First-principles data

formula, symmetry, theory, remark, result
tetragonal K2TaCl6, I4/mmm, PBE, -, unit-cell volume 513.6 Å³; number of formula units Z 2
orthorhombic Sr2HfS4, Pbam, r2SCAN+rVV10, -, unit-cell volume (Z = 2) 344.8 Å³
monoclinic Ag4HgGe2S7, Cc, r2SCAN, -, unit-cell volume (56 atoms) 1270 Å³
trigonal AlW, P3m1, PBEsol, -, unit-cell volume 93.53 Å³; number of formula units Z 3
orthorhombic ScZnSn, Cmcm, optPBE-vdW, -, unit-cell volume (Z = 4) 244.9 Å³
tetragonal Fe3PtCo, P4mm, PBEsol, -, unit-cell volume (Z = 2) 120.1 Å³
NbSeTe, P63mc, PBE+D3(BJ), -, unit-cell volume (6 atoms) 140.8 Å³
orthorhombic AuGaSTe, I2_12_12_1, PET-OMAD-S (machine-learned potential), -, unit-cell volume (Z = 4) 397.9 Å³
rhombohedral Li3YF6, R3, r2SCAN, -, unit-cell volume (hexagonal axes) 322.5 Å³; number of formula units Z 3
hexagonal La3FeSb5, P6_3/mcm, r2SCAN, -, unit-cell volume (Z = 2) 500.8 Å³; volume per atom 27.82 Å³
tetragonal RbLaSn2O6, I-42m, PBEsol, -, unit-cell volume (Z = 2) 269.4 Å³
hexagonal WZrMo2S8, P-6m2, GFN1-xTB (tight binding), doubtful: it relaxed to a cell whose proportions differ from the given one's by over 8%, unit-cell volume (Z = 1) 220.5 Å³; volume per atom 18.38 Å³
TlCuPt2O4, C2/m, r2SCAN+rVV10, -, unit-cell volume (32 atoms) 433.3 Å³; volume per atom 13.54 Å³
orthorhombic ScHf2As, Cmcm, PBEsol, -, unit-cell volume 318.2 Å³; number of atoms in the cell 16; volume per atom 19.89 Å³
tetragonal CaMg2Pt2, I4/mmm, r2SCAN, -, unit-cell volume 204.6 Å³; number of formula units Z 2
trigonal NiAgB2Cl8, P-3m1, PBEsol, -, unit-cell volume (Z = 1) 253.5 Å³